crystal; symmetry; theory; theoretical Eg (G0W0) [eV]; experimental value
beta-PbO; Pbcm; G0W0@r2SCAN; 3.04; band gap 2.8 eV (massicot (β), approximate value)
triclinic Bi₂O₂(SO₃); No. 1; G0W0@r2SCAN; 3.64; -